Calculated properties

| crystal | symmetry | method | 3p orbital population per P atom (occupied states) | P 3p-band center vs. VBM (occupied states) [eV] | 5p orbital population per I atom (occupied states) | I 5p-band center vs. VBM (occupied states) [eV] |
|---|---|---|---|---|---|---|
| AsI2PZn4 | I-4 | r2SCAN+rVV10 | 4.7 | -2.08 | 5.6 | -2.97 |